Calculated properties

1. AuRhO2 (R-3m): BLYP directional harmonic mean hole mass ⟨1/mh*⟩⁻¹ 2.219 m_0
2. orthorhombic Au2CuAgIn4Te8 (Amm2), (001) plane strained biaxially by +3%, remaining dimensions unchanged: PET-OMat-S+D3(BJ) (machine-learned potential) E_strained − E_unstrained 16.20 meV/atom, average in-plane stress (tensile positive) 2.515 GPa
3. Ta4Nb4Tc (I4/mmm): r2SCAN meta-GGA Fermi-level density of states 1.08 per eV per atom
4. triclinic Y2Cu(SO4)2(TeO3)2 (P-1): r2SCAN meta-GGA elastic constant C44 36.3 GPa, elastic constant C55 49.2 GPa, elastic constant C66 31.2 GPa, elastic constant C14 7.5 GPa, elastic constant C15 0.6 GPa, elastic constant C16 11.2 GPa
5. rhombohedral SrBiO3 (R-3c), p-type conduction: r2SCAN + SOC (remark: The undoped crystal's own electrons and holes change the coefficient by 10 μV/K or more up to 10²¹ per cm³ at 300 K, up to 10²¹ at 600 K and up to 10²¹ at 900 K, and the second set's often at heavier doping and lower temperature too. Those values hang on the overlap, and on giving electrons and holes the same relaxation time. r2SCAN can close a real gap. HSE06 gives these bands no gap) thermoelectric power at 300 K and a carrier density of 1e+18 cm⁻³ 5 uV/K, thermoelectric power at 300 K and a carrier density of 1e+19 cm⁻³ 5 uV/K, thermoelectric power at 300 K and a carrier density of 1e+20 cm⁻³ 5 uV/K, thermoelectric power at 300 K and a carrier density of 1e+21 cm⁻³ 3 uV/K
6. orthorhombic perovskite LaCrO3(100)/ReO3-type ScF3(110): r2SCAN+rVV10 with HSE06 band edges valence band offset (LaCrO3 relative to ScF3) 4.13 eV, conduction band offset (LaCrO3 relative to ScF3) -0.25 eV
7. dolomite-type MgSn(BO3)2: r2SCAN meta-GGA compression modulus 154 GPa
8. cubic BeHg3S4 (P-43m): r2SCAN meta-GGA (remark: without LO-TO splitting) highest-frequency Γ mode without LO–TO splitting 464 cm^-1
9. α-Bi2O3 (P21/c): HSE06 hybrid DFT Λ50 at 300 K (phonon BTE, HSE06) 14.3 nm, orientation-averaged phonon thermal conductivity at 300 K excluding phonon-isotope scattering (BTE with the HSE06 hybrid functional) 1.77 W/mK, 4ph share of the total scattering rate of heat-carrying phonons at 300 K (HSE06 phonon BTE) 10.7 %, lattice thermal conductivity (LTC) along the highest-LTC direction, HSE06-BTE, 300 K 2.25 W/mK
10. La2V2C3 (C2/m): DFT (PBEsol) DOS within ~0.2 eV of EF 0.634 states/eV per atom
11. rhombohedral ordered Sn0.25Si0.75 (R3m): r2SCAN meta-GGA lowest q = 0 optical phonon frequency ν_opt (minus sign if imaginary) 52.11 cm^-1
12. RbThReN4 (P21/m): HSE06 hybrid DFT theoretical band gap Eg 3.42 eV
13. monoclinic Cs6AgAu2Br3 (C2/m): r2SCAN+rVV10 Cs 5p electron count per atom (filled states) 6.0, barycentre of the filled part of the Cs 5p band referenced to the valence band edge Ev -8.56 eV, Ag 4d electron count per atom (filled states) 10, barycentre of the filled part of the Ag 4d band referenced to the valence band edge Ev -2.79 eV, Au 5d electron count per atom (filled states) 10, barycentre of the filled part of the Au 5d band referenced to the valence band edge Ev -2.26 eV
14. monoclinic MnPtS4 (C2/m): r2SCAN+rVV10 u_rms(Mn) along a at 298 K 0.101 Å, rms displacement of Mn along the b axis at 298 K 0.075 Å, square root of the c-axis mean-square displacement (MSD) of Mn at 298 K 0.079 Å, u_rms(Pt) along a at 298 K 0.088 Å, rms displacement of Pt along the b axis at 298 K 0.060 Å, square root of the c-axis mean-square displacement (MSD) of Pt at 298 K 0.068 Å
15. rhombohedral CdSnAsSb (R3m), uniaxially strained by +4.5% along [0001], zero transverse strain: OFR2 DOS within ~0.2 eV of EF 0.076 states/eV per atom, E_strained − E_unstrained 11.84 meV/atom, longitudinal stress in uniaxial tension (+) or compression (−) 2.940 GPa
16. hexagonal Y6CuTe2 (P-62m): r2SCAN+rVV10 cell volume per atom 26.8 Å3/atom
17. monoclinic Ta2MoS5Se (Cm), 2D form, 2 monolayers: MS1 DOS within ~0.2 eV of EF 0.585 states/eV per atom
18. tetragonal Fe2Sb (P4/nmm): r2SCAN + SOC Sb orbital moment for magnetization along the c axis 0.003 Bohr magnetons, orbital moment per Sb atom (M ∥ a) 0.004 Bohr magnetons
19. cubic Sc2N (Fd-3m): r2SCAN meta-GGA cell volume per atom 15.9 Å3/atom
20. BaPtGe2 (Cmcm): r2SCAN meta-GGA theoretical band gap with SOC 0.00 eV
21. triclinic MgAu8Al2 (P-1): r2SCAN meta-GGA total DOS at the Fermi energy calculated with SOC 0.22 per eV per atom
22. orthorhombic Ti3Mn (Immm): r2SCAN meta-GGA G 74.3 GPa, elastic modulus 190 GPa, Poisson's ratio σ 0.28, volumetric mass density 5.44 g/cm^3, bulk modulus B 144 GPa, elastic anisotropy (universal index) 0.27
23. chalcopyrite Ga0.5Al0.5P, vacancy on the P sublattice, defect formation energy minimized over growth conditions: r2SCAN with HSE06 band edges (remark: further charges may be stable) defect formation enthalpy with the Fermi energy at midgap 2.95 eV
24. tetragonal ordered Nb2W2.5Mo0.5 (P4/mmm), (110)-oriented surface, 9.0 Å thin film: HSE06 hybrid DFT WF 4.70 eV
25. orthorhombic Bi2Re2O9 (Pbcn): r2SCAN meta-GGA cell volume per atom 13.2 Å3/atom
26. KUSiO5 (C2/c): r2SCAN+U formation energy from the elements -3.14 eV atom⁻¹
27. Sm2Fe3Si5 (P4/mnc): r2SCAN meta-GGA formation energy from the elements -0.53 eV atom⁻¹
28. triclinic Mn3FeIr2 (P1): r2SCAN meta-GGA G 95 GPa, elastic modulus 237 GPa
29. MgAl2(PO4)3 (Cc): r2SCAN meta-GGA Al 3p electron count per atom (filled states) 0.7, barycentre of the filled part of the Al 3p band referenced to the Fermi energy -4.63 eV, P 3p electron count per atom (filled states) 1.0, barycentre of the filled part of the P 3p band referenced to the Fermi energy -5.07 eV, O 2p electron count per atom (filled states) 5.1, barycentre of the filled part of the O 2p band referenced to the Fermi energy -2.74 eV
30. tetragonal PtGaCrO6 (P42nm): r2SCAN meta-GGA vibrational free energy at 50 K 76 meV/atom, vibrational free energy at 100 K 76 meV/atom, vibrational free energy at 200 K 69 meV/atom, vibrational free energy at 298 K 57 meV/atom, vibrational free energy at 600 K -16 meV/atom, vibrational free energy at 1000 K -166 meV/atom
31. monoclinic Pb3AsI3 (P21/m): r2SCAN+rVV10 magnetic moment 0.00 μB per atom
32. titanium trichloride (TiCl3), 2D form: r2SCAN+rVV10 electron affinity (EA) 5.16 eV